First-principles data

According to PBEsol+DMFT, tetragonal Co₂PtNi [I4/mmm, #139] ((100) plane strained biaxially by -1%) has a max. long-lived d moment (PM state) of 1.212 Bohr magnetons, a maximum equal-time d-shell moment of 1.766 Bohr magnetons and a mass enhancement factor of 2.783.